Simulation summary

Formula & Symmetry & Method & Remark & Result \\
\hline
W3Zn3O8 & Cm, monoclinic & r²SCAN+U & - & cell volume (Z = 2) 315.0 Å³ \\
MgF2 & Pa-3 & PET-OMAD-S (machine-learned potential) & - & cell volume 121.3 Å³; number of formula units Z 4; volume per atom 10.11 Å³ \\
TiAs & P6_3/mmc, hexagonal & r²SCAN+rVV10 & - & cell volume 137.0 Å³; number of formula units Z 4 \\
BaMgI4 & I-4 & r²SCAN+rVV10 & - & cell volume 506.2 Å³; number of atoms in the cell 12 \\
Ni2Fe3Ta & Fmm2, orthorhombic & BEEF-vdW & - & cell volume 309.4 Å³; number of formula units Z 4 \\
AgPt4 & R-3m, rhombohedral & optB86b-vdW & - & cell volume (hexagonal axes) 234.3 Å³; number of atoms in the cell 15 \\
Sn2ZrHfO8 & P2, monoclinic & r²SCAN & - & cell volume 145.2 Å³; number of formula units Z 1 \\
ZnSr2SiS5 & P2_1, monoclinic & r²SCAN & - & cell volume 1742 Å³; number of atoms in the cell 72 \\
NiPt2CoFe6 & P4mm, tetragonal & GGA-PBEsol & - & cell volume 120.1 Å³; number of formula units Z 1 \\
RuSi & Pnma, orthorhombic & r²SCAN & - & cell volume (Z = 4) 107.4 Å³ \\
Al4YBN6 & P3m1, trigonal & SevenNet-0 (machine-learned potential) & - & cell volume 132.5 Å³; number of formula units Z 1; volume per atom 11.04 Å³ \\
Al8Co2ZnCa & Cmmm, orthorhombic & GGA-PBE & - & cell volume 413.2 Å³; number of formula units Z 2 \\
Si2GeC & P1, triclinic & PET-OMat-S (machine-learned potential) & - & cell volume 182.9 Å³; number of atoms in the cell 12; volume per atom 15.24 Å³ \\
AlGaY6C2 & P4/mmm, tetragonal & PET-OMat-S (machine-learned potential) & - & cell volume 231.0 Å³; number of formula units Z 1 \\
AlSBr & Pmn2_1, orthorhombic & HSE06+D3 & - & cell volume (Z = 2) 160.7 Å³; volume per atom 26.78 Å³ \\
LiReO4 & F-43m & r²SCAN & - & cell volume 601.2 Å³; number of atoms in the cell 24 \\
Na2TiWN4 & I-4 & PBEsol0+SOC & - & cell volume (Z = 2) 230.9 Å³; volume per atom 14.43 Å³ \\
As4S5 & P2_1, monoclinic & r²SCAN+D3(BJ) & - & cell volume 465.9 Å³; number of atoms in the cell 18 \\
IrTa8 & I4/mmm, tetragonal & GGA-PBEsol & - & cell volume 308.3 Å³; number of formula units Z 2; volume per atom 17.13 Å³ \\
MnBr2 & P-3m1, trigonal & GGA-PBEsol & - & cell volume (Z = 1) 80.73 Å³; volume per atom 26.91 Å³ \\
K2MnVBr6 & P21/c & r²SCAN+U+rVV10 & - & cell volume (Z = 2) 561.0 Å³ \\
Ba2SnPbO6 & P4/mmm & GGA-PBE & - & cell volume 155.2 Å³; number of formula units Z 1; volume per atom 15.52 Å³ \\
Ag3Zr & Pmmn, orthorhombic & r²SCAN & - & cell volume 146.2 Å³; number of atoms in the cell 8; volume per atom 18.27 Å³ \\
Ga2Co2Ir2TiHf & P-4m2, tetragonal & LDA & doubtful: it relaxed to a cell whose proportions differ from the given one's by over 8% & cell volume 107.3 Å³; number of atoms in the cell 8 \\